Calculated properties

| Crystal | Space group | Method | Remark | Result |
|---|---|---|---|---|
| L12 Ni3Ge | - | DFT (PBEsol) | - | atomic volume 10.9 Å^3/atom |
| trigonal Li5In4 | #164 | DFT (r2SCAN) | - | reflectivity for light of wavelength 450 nm 61 %; reflectivity for light of wavelength 550 nm 57 %; reflectivity for light of wavelength 633 nm 54 %; reflectivity for light of wavelength 650 nm 53 % |
| monoclinic Zn2CdHgS3Se | #6 | hybrid DFT (HSE06) | without LO-TO splitting | top zone-centre optical mode 309 cm^-1 |
| Mg3TaRh4 | Pmmm | DFT (r2SCAN) | - | elastic tensor component C44 67.2 GPa; elastic tensor component C55 88.6 GPa; elastic tensor component C66 81.8 GPa |